Simulation summary

Crystal	Symmetry	Case	Method	Remark	Result
Ba4PdO6	R-3c	electrons	HSE06 + SOC	-	Seebeck coefficient (1e+18 cm⁻³ doping, 300 K) -765 μV K⁻¹; Seebeck coefficient (1e+19 cm⁻³ doping, 300 K) -567 μV K⁻¹; Seebeck coefficient (1e+20 cm⁻³ doping, 300 K) -368 μV K⁻¹; Seebeck coefficient (1e+21 cm⁻³ doping, 300 K) -165 μV K⁻¹
elpasolite dipotassium sodium hexafluoroaluminate	-	holes	HSE06 + SOC	The holes are so heavy that they may hop rather than move in bands, which the calculation assumes	Seebeck coefficient (1e+18 cm⁻³ doping, 300 K) 826 μV K⁻¹; Seebeck coefficient (1e+19 cm⁻³ doping, 300 K) 628 μV K⁻¹; Seebeck coefficient (1e+20 cm⁻³ doping, 300 K) 430 μV K⁻¹; Seebeck coefficient (1e+21 cm⁻³ doping, 300 K) 233 μV K⁻¹
SrRh2Ge2 (strontium rhodium germanide)	I4/mmm, no. 139	holes	r2SCAN + SOC	The undoped crystal's own electrons and holes change the coefficient by 10 μV/K or more up to 10²¹ per cm³ at 300 K, up to 10²¹ at 600 K and up to 10²¹ at 900 K, and the second set's often at heavier doping and lower temperature too. Those values, of which some even have their sign reversed, hang on the overlap, and on giving electrons and holes the same relaxation time	Seebeck coefficient (1e+18 cm⁻³ doping, 300 K) -1 μV K⁻¹; Seebeck coefficient (1e+19 cm⁻³ doping, 300 K) -1 μV K⁻¹; Seebeck coefficient (1e+20 cm⁻³ doping, 300 K) -1 μV K⁻¹; Seebeck coefficient (1e+21 cm⁻³ doping, 300 K) -2 μV K⁻¹
HgIn4P4S	R3m, no. 160	holes	HSE06 + SOC	-	Seebeck coefficient (1e+18 cm⁻³ doping, 300 K) 445 μV K⁻¹; Seebeck coefficient (1e+19 cm⁻³ doping, 300 K) 259 μV K⁻¹; Seebeck coefficient (1e+20 cm⁻³ doping, 300 K) 116 μV K⁻¹; Seebeck coefficient (1e+21 cm⁻³ doping, 300 K) 44 μV K⁻¹
Pb3Ga3Ge2SbO14	P321, no. 150	electron carriers	r2SCAN + SOC	-	Seebeck coefficient (1e+18 cm⁻³ doping, 300 K) -419 μV K⁻¹; Seebeck coefficient (1e+19 cm⁻³ doping, 300 K) -227 μV K⁻¹; Seebeck coefficient (1e+20 cm⁻³ doping, 300 K) -76 μV K⁻¹
DyPdSb (dysprosium palladium antimonide)	P63mc, no. 186	holes	r2SCAN + SOC	The undoped crystal's own electrons and holes change the coefficient by 10 μV/K or more up to 10²⁰ per cm³ at 300 K, up to 10²⁰ at 600 K and up to 10²⁰ at 900 K, and the second set's often at heavier doping and lower temperature too. Those values, of which some even have their sign reversed, hang on the overlap, and on giving electrons and holes the same relaxation time. In the DFT code and without spin-orbit coupling, HSE06 gives these bands no gap	Seebeck coefficient (1e+18 cm⁻³ doping, 300 K) -14 μV K⁻¹; Seebeck coefficient (1e+19 cm⁻³ doping, 300 K) -13 μV K⁻¹; Seebeck coefficient (1e+20 cm⁻³ doping, 300 K) 5 μV K⁻¹
Ag2SnTe3 (silver tin telluride)	Cmc21, no. 36	electron carriers	HSE06 + SOC	-	Seebeck coefficient (1e+18 cm⁻³ doping, 300 K) -169 μV K⁻¹; Seebeck coefficient (1e+19 cm⁻³ doping, 300 K) -62 μV K⁻¹; Seebeck coefficient (1e+20 cm⁻³ doping, 300 K) -82 μV K⁻¹; Seebeck coefficient (1e+21 cm⁻³ doping, 300 K) -33 μV K⁻¹
SrV2F12 (strontium vanadium fluoride)	P-4m2, no. 115	holes	r2SCAN + SOC	The holes are so heavy that they may hop rather than move in bands, which the calculation assumes	Seebeck coefficient (1e+18 cm⁻³ doping, 300 K) 786 μV K⁻¹; Seebeck coefficient (1e+19 cm⁻³ doping, 300 K) 588 μV K⁻¹; Seebeck coefficient (1e+20 cm⁻³ doping, 300 K) 390 μV K⁻¹; Seebeck coefficient (1e+21 cm⁻³ doping, 300 K) 194 μV K⁻¹
sodium metasilicate	Cmc21, no. 36	holes	HSE06 + SOC	-	Seebeck coefficient (1e+18 cm⁻³ doping, 300 K) 760 μV K⁻¹; Seebeck coefficient (1e+19 cm⁻³ doping, 300 K) 562 μV K⁻¹; Seebeck coefficient (1e+20 cm⁻³ doping, 300 K) 366 μV K⁻¹; Seebeck coefficient (1e+21 cm⁻³ doping, 300 K) 183 μV K⁻¹
iridium pernitride	P21/c, no. 14	electron carriers	HSE06 + SOC	-	Seebeck coefficient (1e+18 cm⁻³ doping, 300 K) -656 μV K⁻¹; Seebeck coefficient (1e+19 cm⁻³ doping, 300 K) -458 μV K⁻¹; Seebeck coefficient (1e+20 cm⁻³ doping, 300 K) -263 μV K⁻¹; Seebeck coefficient (1e+21 cm⁻³ doping, 300 K) -96 μV K⁻¹
sodium indium tungstate	P2/c, no. 13	holes	HSE06 + SOC	-	Seebeck coefficient (1e+18 cm⁻³ doping, 300 K) 707 μV K⁻¹; Seebeck coefficient (1e+19 cm⁻³ doping, 300 K) 509 μV K⁻¹; Seebeck coefficient (1e+20 cm⁻³ doping, 300 K) 311 μV K⁻¹; Seebeck coefficient (1e+21 cm⁻³ doping, 300 K) 119 μV K⁻¹
Be2Sn2AsP3	C2, no. 5	holes	r2SCAN + SOC	The undoped crystal's own electrons and holes change the coefficient by 10 μV/K or more up to 10¹⁸ per cm³ at 900 K, and the second set's often at heavier doping and lower temperature too. Those values hang on the gap, and on giving electrons and holes the same relaxation time. r2SCAN usually makes a gap too narrow. HSE06 gives these bands a gap of 1.44 eV	Seebeck coefficient (1e+18 cm⁻³ doping, 300 K) 390 μV K⁻¹; Seebeck coefficient (1e+19 cm⁻³ doping, 300 K) 213 μV K⁻¹; Seebeck coefficient (1e+20 cm⁻³ doping, 300 K) 101 μV K⁻¹; Seebeck coefficient (1e+21 cm⁻³ doping, 300 K) 40 μV K⁻¹
Cu2CdSiSe2S2	C2, no. 5	holes	r2SCAN + SOC	The undoped crystal's own electrons and holes change the coefficient by 10 μV/K or more up to 10¹⁸ per cm³ at 900 K, and the second set's often at heavier doping and lower temperature too. Those values hang on the gap, and on giving electrons and holes the same relaxation time. r2SCAN usually makes a gap too narrow. HSE06 gives these bands a gap of 1.85 eV	Seebeck coefficient (1e+18 cm⁻³ doping, 300 K) 590 μV K⁻¹; Seebeck coefficient (1e+19 cm⁻³ doping, 300 K) 395 μV K⁻¹; Seebeck coefficient (1e+20 cm⁻³ doping, 300 K) 218 μV K⁻¹; Seebeck coefficient (1e+21 cm⁻³ doping, 300 K) 102 μV K⁻¹
L12 LuAl3	-	electron carriers	r2SCAN + SOC	The undoped crystal's own electrons and holes change the coefficient by 10 μV/K or more up to 10²¹ per cm³ at 300 K, up to 10²¹ at 600 K and up to 10²¹ at 900 K, and the second set's often at heavier doping and lower temperature too. Those values, of which some even have their sign reversed, hang on the overlap, and on giving electrons and holes the same relaxation time. r2SCAN can close a real gap. HSE06 gives these bands no gap	Seebeck coefficient (1e+18 cm⁻³ doping, 300 K) 0 μV K⁻¹; Seebeck coefficient (1e+19 cm⁻³ doping, 300 K) 0 μV K⁻¹; Seebeck coefficient (1e+20 cm⁻³ doping, 300 K) 0 μV K⁻¹; Seebeck coefficient (1e+21 cm⁻³ doping, 300 K) 1 μV K⁻¹
Li2BaCd2Ge2 (lithium barium cadmium germanide)	R-3m, no. 166	electron carriers	HSE06 + SOC	-	Seebeck coefficient (1e+18 cm⁻³ doping, 300 K) -13 μV K⁻¹; Seebeck coefficient (1e+19 cm⁻³ doping, 300 K) -13 μV K⁻¹; Seebeck coefficient (1e+20 cm⁻³ doping, 300 K) -13 μV K⁻¹; Seebeck coefficient (1e+21 cm⁻³ doping, 300 K) -7 μV K⁻¹
Ag2HgSiTeS3	Cm, no. 8	holes	r2SCAN + SOC	The undoped crystal's own electrons and holes change the coefficient by 10 μV/K or more up to 10¹⁸ per cm³ at 600 K and up to 10¹⁹ at 900 K, and the second set's often at heavier doping and lower temperature too. Those values, of which some even have their sign reversed, hang on the gap, and on giving electrons and holes the same relaxation time. r2SCAN usually makes a gap too narrow. HSE06 gives these bands a gap of 1.09 eV	Seebeck coefficient (1e+18 cm⁻³ doping, 300 K) 553 μV K⁻¹; Seebeck coefficient (1e+19 cm⁻³ doping, 300 K) 357 μV K⁻¹; Seebeck coefficient (1e+20 cm⁻³ doping, 300 K) 174 μV K⁻¹; Seebeck coefficient (1e+21 cm⁻³ doping, 300 K) 51 μV K⁻¹